We ran PBE on half-Heusler ZrCoAs and found that its volume of the unit cell is 199.1 Å³, its number of atoms in the cell is 12 and its volume per atom is 16.59 Å³.

When C3N2S6 (space group #1) is calculated with r2SCAN+D4, the unit cell volume (11 atoms) is 205.3 Å³ and the volume per atom is 18.66 Å³.

When Ba4Al2Hf2O11 (space group #166) is calculated with r2SCAN, the unit-cell volume (hexagonal axes, Z = 3) is 853.3 Å³ and the volume per atom is 14.97 Å³.

When RhBi3 (space group #204) is calculated with PBE, the unit cell volume (Z = 8) is 937.3 Å³.